Calculations on amorphous Se-Ge-In (22 at.% Ge and 13 at.% In, balance Se) with r2SCAN+rVV10 (remark: a learned potential made the glass; its conductivities tend to be high) yield a glass-limit thermal conductivity at 300 K from Cahill's formula of 0.29 W m-1 K-1, a glass-limit thermal conductivity from Cahill's formula for T ≫ ΘD of 0.30 W m-1 K-1, a longitudinal sound velocity of 2.44 km s⁻¹ and a shear wave velocity of 1.32 km s⁻¹.

With r2SCAN+rVV10, we obtain for amorphous Se-Ge-Te (35 at.% Ge and 29 at.% Te, balance Se) (remark: a learned potential made the glass; its conductivities tend to be high) a glass-limit thermal conductivity at 300 K from Cahill's formula of 0.27 W m-1 K-1, a glass-limit thermal conductivity from Cahill's formula for T ≫ ΘD of 0.27 W m-1 K-1, a longitudinal sound velocity of 2.33 km s⁻¹ and a shear wave velocity of 1.27 km s⁻¹.

Calculations on amorphous indium aluminum tin oxide (In0.8Al0.11Sn0.09O1.545) with r2SCAN+rVV10 (remark: a learned potential made the glass) yield a glass-limit thermal conductivity at 300 K from Cahill's formula of 0.92 W m-1 K-1, a glass-limit thermal conductivity from Cahill's formula for T ≫ ΘD of 1.0 W m-1 K-1, a longitudinal sound velocity of 5.12 km s⁻¹ and a shear wave velocity of 2.61 km s⁻¹.

Calculations on amorphous Se-Ge-As (30 at.% Ge and 5 at.% As, balance Se) with r2SCAN+rVV10 (remark: a learned potential made the glass; its conductivities tend to be high) yield a glass-limit thermal conductivity at 300 K from Cahill's formula of 0.26 W m-1 K-1, a glass-limit thermal conductivity from Cahill's formula for T ≫ ΘD of 0.26 W m-1 K-1, a longitudinal sound velocity of 2.20 km s⁻¹ and a shear wave velocity of 1.22 km s⁻¹.

With r2SCAN+rVV10, we obtain for amorphous La43Al37Hf20 oxide (remark: a learned potential made the glass) a glass-limit thermal conductivity at 300 K from Cahill's formula of 0.83 W m-1 K-1, a glass-limit thermal conductivity from Cahill's formula for T ≫ ΘD of 0.92 W m-1 K-1, a longitudinal sound velocity of 4.78 km s⁻¹ and a shear wave velocity of 2.43 km s⁻¹.

Calculations on amorphous Se-Te-Ge (32 at.% Te and 8 at.% Ge, balance Se) with r2SCAN+rVV10 (remark: a learned potential made the glass; its conductivities tend to be high) yield a glass-limit thermal conductivity at 300 K from Cahill's formula of 0.24 W m-1 K-1, a glass-limit thermal conductivity from Cahill's formula for T ≫ ΘD of 0.24 W m-1 K-1, a longitudinal sound velocity of 2.12 km s⁻¹ and a shear wave velocity of 1.12 km s⁻¹.

With r2SCAN+rVV10, we obtain for amorphous Se-Ge-Ga (23 at.% Ge and 17 at.% Ga, balance Se) (remark: a learned potential made the glass; its conductivities tend to be high) a glass-limit thermal conductivity at 300 K from Cahill's formula of 0.35 W m-1 K-1, a glass-limit thermal conductivity from Cahill's formula for T ≫ ΘD of 0.36 W m-1 K-1, a longitudinal sound velocity of 2.79 km s⁻¹ and a shear wave velocity of 1.56 km s⁻¹.

With r2SCAN+rVV10, we obtain for amorphous Ti86La14 oxide (remark: a learned potential made the glass) a glass-limit thermal conductivity at 300 K from Cahill's formula of 1.1 W m-1 K-1, a glass-limit thermal conductivity from Cahill's formula for T ≫ ΘD of 1.3 W m-1 K-1, a longitudinal sound velocity of 6.14 km s⁻¹ and a shear wave velocity of 3.17 km s⁻¹.

Calculations on amorphous Ti-Zr-O (cation ratio Ti:Zr = 83:17) with r2SCAN+rVV10 (remark: a learned potential made the glass) yield a glass-limit thermal conductivity at 300 K from Cahill's formula of 1.2 W m-1 K-1, a glass-limit thermal conductivity from Cahill's formula for T ≫ ΘD of 1.5 W m-1 K-1, a longitudinal sound velocity of 6.40 km s⁻¹ and a shear wave velocity of 3.42 km s⁻¹.

With r2SCAN+rVV10, we obtain for amorphous boron phosphorus aluminum oxide (P/(B+P+Al) = 0.23, Al/(B+P+Al) = 0.18) (remark: a learned potential made the glass) a glass-limit thermal conductivity at 300 K from Cahill's formula of 0.95 W m-1 K-1, a glass-limit thermal conductivity from Cahill's formula for T ≫ ΘD of 1.1 W m-1 K-1, a longitudinal sound velocity of 4.79 km s⁻¹ and a shear wave velocity of 2.81 km s⁻¹.

With r2SCAN+rVV10, we obtain for amorphous Zr83Ba17 oxide (remark: a learned potential made the glass) a glass-limit thermal conductivity at 300 K from Cahill's formula of 0.92 W m-1 K-1, a glass-limit thermal conductivity from Cahill's formula for T ≫ ΘD of 1.0 W m-1 K-1, a longitudinal sound velocity of 5.33 km s⁻¹ and a shear wave velocity of 2.77 km s⁻¹.

With r2SCAN+rVV10, we obtain for amorphous Si0.361C0.295N0.344:H (39 at.% H, mass density 2.007 g cm⁻³) (remark: a learned potential made the glass) a glass-limit thermal conductivity at 300 K from Cahill's formula of 1.5 W m-1 K-1, a glass-limit thermal conductivity from Cahill's formula for T ≫ ΘD of 2.0 W m-1 K-1, a longitudinal sound velocity of 7.45 km s⁻¹ and a shear wave velocity of 4.37 km s⁻¹.